At the r²SCAN level, Zn₅Pd₆Mn in Cmmm shows a distance between the nearest palladium and zinc atoms of 2.62 Å and a distance between the nearest manganese and palladium atoms of 2.67 Å.
At the r²SCAN level, PtSc in Pnma shows a distance between the nearest scandium and platinum atoms of 2.69 Å.
At the r2SCAN+rVV10 level, RhSrGe in P4/nmm shows a distance between the nearest rhodium and germanium atoms of 2.46 Å and a distance between the nearest strontium and germanium atoms of 3.21 Å.
At the r2SCAN+rVV10 level, ScTl₂LiBr₆ in P2₁/c shows a distance between the nearest scandium and bromine atoms of 2.64 Å, a distance between the nearest lithium and bromine atoms of 2.71 Å and a distance between the nearest thallium and bromine atoms of 3.31 Å.